At the DFT-HSE06 level, RuCuAl2 (#225) shows a formation energy of -0.5 eV/atom. According to DFT-r2SCAN, a disordered solid solution of Ti2Al0.75Ga0.25C (#194) has a mean nearest neighbour distances (Ti–Al) of 2.87 Å, a mean nearest neighbour distances (Ti–Ga) of 2.86 Å, a mean nearest neighbour distances (Al–Al) of 3.05 Å, a mean nearest neighbour distances (Al–Ga) of 3.06 Å and a mean nearest neighbour distances (Ga–Ga) of 3.10 Å. At the DFT-r2SCAN level, Nb2RhPd (#123) shows a field gradient Vzz (Pd) of -1.49 ×10²¹ V/m², a field gradient's asymmetry (Pd) of 0.00, a quadrupole coupling size (Pd) of 23.7 MHz and a highest NQR line (Pd) of 7.11 MHz. According to HSE06+SOC, GaAs (#136) has a undoped conductivity over relaxation time (a, 600 K) of 2.6e-05 ×10¹⁸ per Ω m s, a undoped conductivity over relaxation time (a, 900 K) of 0.0028 ×10¹⁸ per Ω m s, a undoped conductivity over relaxation time (c, 600 K) of 1.5e-05 ×10¹⁸ per Ω m s and a undoped conductivity over relaxation time (c, 900 K) of 0.0018 ×10¹⁸ per Ω m s.